Computed values

| Crystal | Space group | Case | Method | Remark | Result | measured |
|---|---|---|---|---|---|---|
| Hf3Mn4Si4 | Immm | - | r2SCAN meta-GGA | - | volume 15 Å3/atom | - |
| YFe2GeSi | I4mm | - | MACE-MPA-0 (machine-learned potential) | - | wavenumber of the lowest-lying optical phonon at the Brillouin zone centre (negative if imaginary) 110.1 cm-1 | - |
| Cd2Zn2S3Te | P3m1 | - | r2SCAN meta-GGA | - | wavenumber of the lowest-lying optical phonon at the Brillouin zone centre (negative if imaginary) 28.31 cm-1; Tr(κL)/3 at 300 K 3.323 W m⁻¹ K⁻¹; lattice thermal conductivity κ⊥ (normal to c) at 300 K 3.782 W m⁻¹ K⁻¹; direction-averaged lattice contribution to the thermal conductivity at 300 K with every element isotopically pure 3.385 W m⁻¹ K⁻¹ | - |
| Cu2FeSiS4 | I-42m | at 300 K | r2SCAN meta-GGA | - | phononic part of the thermal conductivity 7.5 W m⁻¹ K⁻¹; κ_lat without phonon-isotope scattering 7.6 W m⁻¹ K⁻¹; κL at 100 nm grain size 3.3 W m⁻¹ K⁻¹; lattice thermal diffusivity 3.7 mm²/s; ρc_v 2.03 MJ/(m³ K); heat-capacity-weighted anharmonic linewidth-to-frequency ratio in percent 2.2 | - |
| Zn4AuCu | P4/mmm | - | r2SCAN+rVV10 | - | volume 14 Å3/atom | - |
| ZnTiN2 | I41/amd | - | r2SCAN meta-GGA | - | volumetric mass density 5.935 g cm⁻³; mean NN distance 2.077 angstrom; lattice parameter a 4.205 angstrom; cell parameter along the c axis 8.941 angstrom; average Zn-site bond length (6 nearest neighbors) 2.208 angstrom | - |
| K2NiF4-type Rb2MgF4 | I4/mmm | - | r2SCAN meta-GGA | - | shear modulus of elasticity 22.9 GPa; Young's modulus E 59.1 GPa | - |
| CuAlCl4 | I-4 | - | PET-MAD-S 1.6 (machine-learned potential) | - | enthalpy of formation -1.4 eV per atom | - |
| Ca2Cu3Sn | R-3m | - | SevenNet-l3i5 (machine-learned potential) | - | wavenumber of the lowest-lying optical phonon at the Brillouin zone centre (negative if imaginary) 61.92 cm-1 | - |
| Cr2HfZrTa2C6 | Pmn21 | 2 + 2 superlattice | DFT (PBEsol) | not the ground state | net magnetization 0.3 μB per atom | - |
| Co3Ga | P63/mmc | - | r2SCAN meta-GGA | - | R(450 nm) 57 %; R(550 nm) 64 %; R(633 nm) 67 %; R(650 nm) 68 % | - |
| Li5NbO5 | C2/m | - | r2SCAN meta-GGA | - | volume 10 Å3/atom | - |
| Cd2Zn4Se3Te3 | P3m1 | - | HSE06 hybrid DFT | - | calculated minimum direct energy gap 0.947 eV | - |
| beta-TaON | P21/c | N 1s core level | HSE06 hybrid DFT | - | binding energy EB (E_VBM = 0) 393.79 eV | - |
| VMnPd2 | P4/mmm | - | r2SCAN meta-GGA | - | mean ε2 over 800–2500 nm (interband only, no Drude term) 25 | - |
| antifluorite Rb2S | - | (111) surface, outermost layer Rb, subsurface S, from the bulk band edges | r2SCAN+rVV10 | - | VBM depth below vacuum 3.0 eV | - |
| ScMg2Ag3 | P4/mmm | - | r2SCAN meta-GGA | - | absorptive part of the interband relative permittivity at 3 eV 9.7; absorptive part of the interband relative permittivity at 5 eV 3.4 | - |
| KB21H18 | C2 | - | r2SCAN shifted to the HSE06 gap | - | static refractive index n(0) 1.87; high-frequency dielectric constant ε∞ 3.48; refractive index n (λ = 589 nm) 1.90; Δn (long-wavelength limit) 0.122; 589 nm birefringence 0.135; Abbe value 33 | - |
| Ac2MgO4 | I4/mmm | - | r2SCAN meta-GGA | - | volume 15 Å3/atom | - |
| Ni3Sn2Se2 | R-3m | - | r2SCAN meta-GGA | - | R(450 nm) 45 %; R(550 nm) 49 %; R(633 nm) 50 %; R(650 nm) 51 % | - |
| NASICON-type Na4Hf2Ge3O12 | - | - | r2SCAN meta-GGA | - | calculated minimum direct band gap with spin-orbit coupling 4.44 eV | - |
| CdZnIn4O8 | R3m | - | r2SCAN+rVV10 | - | electron effective mass m* 0.19 m_e | - |
| Ba3GeS5 | Pnma | electrons | r2SCAN+SOC | - | 600 K Seebeck coefficient when doped to 1e+18 carriers per cubic centimeter -634 uV/K; 600 K Seebeck coefficient when doped to 1e+19 carriers per cubic centimeter -436 uV/K; 600 K Seebeck coefficient when doped to 1e+20 carriers per cubic centimeter -243 uV/K; 600 K Seebeck coefficient when doped to 1e+21 carriers per cubic centimeter -74 uV/K | - |
| BaLaRh | R-3m | - | r2SCAN+rVV10 | - | N_5d(EF) of Ba in states/(eV·Ba atom) 0.44; N_5d(EF) of La in states/(eV·La atom) 0.57; N_4f(EF) of La in states/(eV·La atom) 0.044; N_4d(EF) of Rh in states/(eV·Rh atom) 0.084 | - |
| Sr2Mg3In | R-3m | - | r2SCAN meta-GGA | - | L* (CIELAB colour) 86; redness (a*) 0.00; color parameter b* 14; C* (CIELAB color) 14 | - |
| YMnFe4 | F-43m | - | r2SCAN meta-GGA | - | average volume of yttrium atoms by Bader partitioning 14.2 Å³; average volume of manganese atoms by Bader partitioning 15.2 Å³; average volume of iron atoms by Bader partitioning 15.1 Å³ | - |
| Li4Ga | R-3m | - | r2SCAN meta-GGA | - | average volume of lithium atoms by Bader partitioning 4.1 Å³; average volume of gallium atoms by Bader partitioning 65.8 Å³ | - |
| BaPtBiSb | Cmcm | - | r2SCAN+rVV10 | - | R(450 nm) 46 %; R(550 nm) 49 %; R(633 nm) 47 %; R(650 nm) 47 % | - |
| GeRuTe | P21/c | - | r2SCAN meta-GGA | - | hull distance 71 meV per atom; E_coh 4.41 eV per atom; volumetric mass density 8.60 g cm⁻³; formation energy with SOC -0.258 eV per atom | - |
| CoPt3 | C2/m | - | r2SCAN+SOC | - | anisotropy constant K 0.59 MJ/m³; magnetocrystalline energy 0.21 meV per magnetic atom; anisotropy field Ba 2.4 T; hardness parameter κ 1.41; theoretical (BH)_max 75 kJ/m³; spin magnetisation 0.61 T | CoPt3 (Pm-3m): saturation magnetisation 0.377 T; CoPt3 (phase not stated): magnetic anisotropy constant 0.38 MJ/m³ (uniaxial perpendicular Ku, polycrystalline MBE film grown on silica at 300 C) |
| Co2NiRh5 | I4/mmm | - | r2SCAN meta-GGA | - | Co 3d electron count per atom (filled states) 7.6; centroid of the occupied Co 3d PDOS (EF = 0) -2.96 eV; Ni 3d electron count per atom (filled states) 8.7; centroid of the occupied Ni 3d PDOS (EF = 0) -2.05 eV; Rh 4d electron count per atom (filled states) 8.3; centroid of the occupied Rh 4d PDOS (EF = 0) -2.96 eV | - |
| YBiNi2O6 | R3 | at 600 K | r2SCAN+U | - | phonon frequency below which 50% of the heat is carried for a grain size of 100 nm 67 cm-1; phonon frequency below which 90% of the heat is carried for a grain size of 100 nm 147 cm-1 | - |